DFT results

| Formula | Space group | Functional | Result |
|---|---|---|---|
| SrCaTi$_{2}$O$_{6}$ | P4/mmm | LDA | unit cell volume 112.9 Å³; number of formula units Z 1 |
| ZrS | P4/nmm | rSCAN | cell volume (Z = 2) 71.64 Å³ |
| SrSnF$_{4}$ | P4/mmm | r2SCAN | volume of the conventional unit cell 97.80 Å³; number of atoms in the cell 6; volume per atom 16.30 Å³ |
| YMnSi | P4/nmm | r2SCAN | cell volume V 115.9 Å³; number of formula units Z 2 |
| rock-salt VN | Fm-3m | r2SCAN+SOC | volume of the conventional unit cell 68.92 Å³; number of atoms in the cell 8; volume per atom 8.614 Å³ |
| RuNiCu$_{2}$Al$_{4}$ | Pmmm | PBEsol | cell volume V (8 atoms) 101.2 Å³; volume per atom 12.65 Å³ |
| LiGeP | R3m | r2SCAN | unit cell volume (hexagonal axes) 168.8 Å³; number of formula units Z 3 |
| Sr$_{2}$PdCu | R3m | SCAN+rVV10 | cell volume (hexagonal axes) 377.6 Å³; number of atoms in the cell 12 |
| CuAu | I4$_{1}$/amd | r2SCAN | unit cell volume 117.1 Å³; number of formula units Z 4; volume per atom 14.64 Å³ |
| ZrC | P63mc | MACE-MPA-0 (machine-learned potential) | conventional cell volume (8 atoms) 122.6 Å³ |
| In$_{2}$Te | I4/mmm | r2SCAN+rVV10 | unit-cell volume 171.9 Å³; number of atoms in the cell 6 |
| NiRhGe | Pnma | r2SCAN+rVV10 | conventional cell volume (Z = 4) 152.0 Å³ |
| Rb$_{2}$GeBr$_{6}$ | Fm-3m | r2SCAN+rVV10 | unit cell volume (36 atoms) 1120 Å³; volume per atom 31.11 Å³ |
| antiperovskite MgCo3C | Pm-3m | LDA | unit cell volume (5 atoms) 50.16 Å³ |
| K3Au3Sb2 | R-3m | r2SCAN | volume of the conventional unit cell (hexagonal axes) 733.7 Å³; number of formula units Z 3 |
| V$_{5}$Cr$_{3}$ | R32 | r2SCAN | unit cell volume (hexagonal axes, 24 atoms) 304.5 Å³ |
| CdAt$_{2}$ | P4$_{2}$/nmc | PET-MAD-S 1.6+D3(BJ) (machine-learned potential) | conventional cell volume 255.7 Å³; number of atoms in the cell 6; volume per atom 42.62 Å³ |
| BaLa2In2S7 | Pbam | HSEsol | unit-cell volume (Z = 2) 572.4 Å³ |
| Ba$_{3}$Mg$_{2}$Cd$_{4}$As$_{6}$ | I4/mmm | HSE06+D3 | unit-cell volume 737.7 Å³; number of formula units Z 2 |
| SrCaSn6 | P4/mmm | r2SCAN | volume of the conventional unit cell 220.3 Å³; number of atoms in the cell 8; volume per atom 27.54 Å³ |
| Ag$_{3}$In$_{2}$ | Fddd | r2SCAN | volume of the conventional unit cell 802.7 Å³; number of atoms in the cell 40 |
| VCoSi | F-43m | r2SCAN | unit cell volume 155.8 Å³; number of atoms in the cell 12; volume per atom 12.98 Å³ |
| Ba3SSe2 | P-3m1 | PET-OMAD-S (machine-learned potential) | unit-cell volume 204.8 Å³; number of atoms in the cell 6 |
| LiSbS$_{2}$ | I4$_{1}$/amd | WC | unit cell volume (16 atoms) 315.0 Å³ |
| MnCrGeO6 | C2/m | r2SCAN+U | unit cell volume 336.2 Å³; number of formula units Z 4 |
| open-framework Si (Si24) | Cmcm | HSE06 | volume of the unit cell 517.3 Å³; number of atoms in the cell 24 |
| MgZrCuRh | P-42m | HSEsol+SOC | unit cell volume (Z = 4) 256.2 Å³ |
| Ga | R-3m | r2SCAN+rVV10 | conventional cell volume (hexagonal axes, 3 atoms) 54.42 Å³; volume per atom 18.14 Å³ |
| Sn$_{6}$Ge$_{3}$PbSi$_{2}$ | C2 | PBE | unit cell volume 739.4 Å³; number of formula units Z 2; volume per atom 30.81 Å³ |
| SnSi2O6 | C2 | PBEsol | unit-cell volume 254.7 Å³; number of formula units Z 2; volume per atom 14.15 Å³ |
| C2GeSi7 | R3m | PBEsol | unit cell volume (hexagonal axes, 30 atoms) 476.8 Å³ |
| MnGeO$_{3}$ ilmenite | - | r2SCAN | unit cell volume (hexagonal axes, 30 atoms) 312.3 Å³ |